Crystal  Symmetry  System  Functional  Remark  Result
CuSbSr  P6<sub>3</sub>/mmc, no. 194  -  r2SCAN+rVV10  -  mean Bader charge (Sr) 1.42 e; mean Bader charge (Cu) -0.27 e; mean Bader charge (Sb) -1.15 e
AgCu<sub>2</sub>I<sub>4</sub>  P-42m, no. 111  -  PET-MAD-S 1.6 (machine-learned potential)  -  lowest optical phonon at the zone centre (negative if imaginary) 45.87 cm⁻¹
Bi14Mo5O36  C2  interstitial H  HSE06  further charges may be stable  transition level above valence band (+1/0) 2.80 eV; transition level below conduction band (+1/0) 0.84 eV; transition level above valence band (0/-1) 3.17 eV; transition level below conduction band (0/-1) 0.46 eV
Al7BN8  Cm  B on Al's site, site 2a at 0.52 0 0.0  r2SCAN with HSE06 band edges  further charges may be stable  zero phonon line (electron capture at charge +1) 4.04 eV; relaxation energy (electron capture at charge +1) 1.14 eV; mean phonon energy (electron capture at charge +1) 79 meV; lower bound on the Huang Rhys factor (electron capture at charge +1) 14.5; classical barrier to nonradiative capture (electron capture at charge +1) 1.84 eV; emission peak if radiative (electron capture at charge +1) 2.90 eV
Rb13K4CuC18O18N18  P1  -  r2SCAN  -  net moment 0.00 μB per atom
MgS2O7  P-1  (010) surface, ending in half a plane of Mg over O  r2SCAN  -  outer atoms move out from slab middle (Mg) -1.91 Å
As<sub>4</sub>HfNiPd<sub>3</sub>Ti<sub>2</sub>  Pm, no. 6  -  r2SCAN  -  energy of formation -0.78 eV per atom
Gd<sub>3</sub>O<sub>24</sub>Y<sub>13</sub>  C2, no. 5  155Gd Mössbauer parameters  r2SCAN  -  mean isomer shift against a source in SmPd3 0.48 mm/s
CFe<sub>2</sub>GeSc  Cmcm, no. 63  -  PBEsol  doubtful: it relaxed to a cell whose proportions differ from the given one's by over 8%  density of states within about 0.4 eV of the Fermi level 0.845 states/eV per atom; spin polarisation near the Fermi level -16.85 %; shear modulus (Hill average) 68.17 GPa; Young's modulus (Hill average) 182.1 GPa; highest zone-centre vibration of the computed cell 973.5 cm⁻¹; largest spin moment on one atom 0.294 μB
N<sub>5</sub>Sc<sub>4</sub>Ta  Immm, no. 71  -  Eliashberg theory (on r2SCAN's linear response, with PBEsol's spin-orbit correction)  -  Sommerfeld coefficient γ in r2SCAN, with any correction for spin-orbit coupling 7.31 mJ/(mol K²); superconducting temperature by anisotropic Eliashberg theory in r2SCAN, with any correction for spin-orbit coupling 12.6 K; electron-phonon coupling λ 0.77; superconducting temperature by isotropic Eliashberg theory 6.6 K; spread of the superconducting gap over the Fermi surface in r2SCAN, with any correction for spin-orbit coupling 191 %; London penetration depth without defects in r2SCAN, with any correction for spin-orbit coupling 59 nm
Cu2Cd0.917Mg0.083SiSe4  Pmn21  random alloy  HSE06  -  calculated band gap with spin-orbit coupling 1.59 eV; calculated gap bowing 0.09 eV
PdPt<sub>3</sub>V<sub>12</sub>  Pmmm, no. 47  -  r2SCAN  -  plasma frequency 2.53 eV; rms Fermi velocity 1.74 ×10⁵ m/s; resistivity times mean free path 15.1 ×10⁻¹⁶ Ω m²; lowest plasma frequency 2.10 eV; highest plasma frequency 2.73 eV; resistivity times mean free path along best axis 13.4 ×10⁻¹⁶ Ω m²
SrAl(PO4)2  P-3m1  -  r2SCAN  -  mean field temperature 141 K; Curie Weiss temperature 141 K; magnon bandwidth 733 meV
beta-silicon nitride  -  p-type conduction  PBEsol on HSE06 bands  The power factor isn't converged with the carriers' mesh of wavevectors  highest phonon energy 143 meV
MgO<sub>3</sub>Pt  R3c, no. 161  p-type conduction  HSE06 + spin-orbit coupling  -  Seebeck coefficient at 900 K (doping 1e+18 per cm³) 812 μV/K; Seebeck coefficient at 900 K (doping 1e+19 per cm³) 614 μV/K; Seebeck coefficient at 900 K (doping 1e+20 per cm³) 416 μV/K; Seebeck coefficient at 900 K (doping 1e+21 per cm³) 219 μV/K
Br<sub>6</sub>CaRbSb  P312, no. 149  -  PBEsol  -  lowest optical phonon at the zone centre (negative if imaginary) 18.21 cm⁻¹; mean electronic relative permittivity 3.412; long-wavelength refractive index (mean over directions) 1.847; birefringence (extraordinary less ordinary index) -0.149
La4CoGa2  P21/m  -  r2SCAN  -  site moments (Co) 0.07 μB
Y3ScZn4  R-3m  -  r2SCAN  -  unscreened plasma energy of free electrons 3.91 eV; least unscreened plasma energy over polarisations 3.82 eV; lowest plasmon 12.94 eV; sunlight absorbed by an opaque piece 48 %; daylight through a 10 nm film 28 %; width of hyperbolic range 0.00 eV
AuOCl (gold oxychloride)  R-3, no. 148  -  r2SCAN shifted to the HSE06 gap  -  calculated onset above band gap 0.13 eV; onset of direct absorption at 10 per μm 2.93 eV; direct absorption at 589 nm 0.00 per μm; efficiency of an ideal solar cell 0.5 μm thick by direct absorption 11.7 %
B<sub>2</sub>GaO<sub>6</sub>Sc  R-3, no. 148  for T = 300 K  r2SCAN  -  frequency below which heat is carried (50%) 111 cm-1; frequency below which heat is carried (90%) 267 cm-1
CaO<sub>4</sub>PRb  P2<sub>1</sub>/m, no. 11  -  r2SCAN  -  quadrupole coupling size (Ca) 1.79 MHz; highest NQR line (Ca) 0.384 MHz; field gradient Vzz (P) -0.95 ×10²¹ V/m²; field gradient's asymmetry (P) 0.54
GdRbSTe  R3m, no. 160  -  r2SCAN+rVV10  -  energy of formation -1.85 eV per atom
skutterudite Ir<sub>2</sub>Se<sub>3</sub>Sn<sub>3</sub>  -  -  HSE06  -  calculated least direct gap 1.10 eV; calculated band gap with spin-orbit coupling 1.12 eV; calculated least direct gap with spin-orbit coupling 1.12 eV
CuS<sub>5</sub>Sb<sub>2</sub>Sc  Cmc2<sub>1</sub>, no. 36  Cu on the Sc site  r2SCAN+rVV10 with HSE06 band edges  -  transition level above valence band (-1/-2) 0.64 eV; transition level below conduction band (-1/-2) 0.93 eV